First-principles data

Formula; Symmetry; Case; Method; Remark; Energy of cleavage [J m-2]
VSnSe4; P2/m; sheet, 1 layer; PBE+D3(BJ); -; 0.48
MoReS4; C2/m; 2D form, 1 layer; PBE+D3(BJ); -; 0.59
GeSe6Sn2; C2/m; 2D form, 1 layer; PET-OMat-S+D3(BJ) (machine-learned potential); -; 0.37
Se6TiZr2; C2/m; 2D form, 1 layer; r2SCAN+D3(BJ); -; 0.36
GeSe4Sn; C2/m; 2D form, 2 layers; LDA; -; 0.31
In6SSe5; Cm; 2D form, 1 layer; SevenNet-0+D3(BJ) (machine-learned potential); -; 0.28
AgI4In; P2/m; 2D form, 3 layers; PBE+D3(BJ); -; 0.25
Br6FeRu; R3; 2D form, 1 layer; rev-vdW-DF2; doubtful; 0.27
GaS; P-6m2; 2D form, 1 layer; PBE+D3(BJ); -; 0.30
Bi3SbTe6; Pm; 2D form, 1 layer; PBE+D3(BJ); doubtful; 0.41
Se8Sn3Ti; P2/m; 2D form, 1 layer; PBE+D3(BJ); -; 0.40
Bi2Te3; R-3m; sheet, 1 layer; MACE-MPA-0+D3(BJ) (machine-learned potential); -; 0.49